| Formula | Symmetry | Functional | Result |
|---|---|---|---|
| Li₃Y₃SnS₈ | R3̄m | r2SCAN shifted to the HSE06 gap | n(0) 2.37; high-frequency dielectric constant ε_∞ 5.61; refractive index n (λ = 589 nm) 2.51; birefringence Δn at long wavelengths 0.118; birefringence (λ = 589 nm) 0.184; direct optical absorption onset E_onset at 1 μm⁻¹ 1.86 eV |
| C₄H₆N₂O₆ | P1̄ | r2SCAN+rVV10 | m_e* 6.40 m_e |